gamma-CuBr (F-43m) by PET-MAD-S 1.6 (machine-learned potential) → unit-cell volume (Z = 4) 180.2 Å³
cubic Li1 Mg1 Sn1 (F4̄3m) by GGA-PBE → unit-cell volume 267.5 Å³, number of atoms in the cell 12
orthorhombic As4 Ga5 N1 (Imm2) by PET-OMAD-S (machine-learned potential) → unit-cell volume (20 atoms) 398.8 Å³
tetragonal Ge1 Hf1 Ti1 (I4/mmm) by MACE-MPA-0 (machine-learned potential) → unit-cell volume (Z = 4) 212.7 Å³
cubic Ir1 Li1 Mg1 Sn1 (F4̄3m) by r²SCAN → unit-cell volume 258.9 Å³, number of formula units Z 4
triclinic Cd1 Hg1 O6 V2 (P1) by PET-MAD-S 1.6+D3(BJ) (machine-learned potential) → unit-cell volume 147.8 Å³, number of atoms in the cell 10
monoclinic Ag1 Al1 O8 W2 (P2/c) by GGA-PBEsol → unit-cell volume 273.3 Å³, number of atoms in the cell 24, volume per atom 11.39 Å³
orthorhombic Si1 Ti1 Zr1 (Fmmm) by GGA-PBEsol → unit-cell volume (Z = 8) 406.5 Å³
trigonal C5 Mo2 Ta1 W2 (P3m1) by GGA-PBEsol → unit-cell volume 208.4 Å³, number of atoms in the cell 20, volume per atom 10.42 Å³
AuCu2Zn (Pmmm) by r²SCAN → unit-cell volume (4 atoms) 54.16 Å³
hexagonal C2 Si1 Zr1 (P6₃mc) by GGA-PBE → unit-cell volume (Z = 2) 107.9 Å³
monoclinic C₃H₃BrN₂O₃ (P2₁/m) by r2SCAN+D3(BJ) → unit-cell volume (Z = 2) 281.9 Å³, volume per atom 11.75 Å³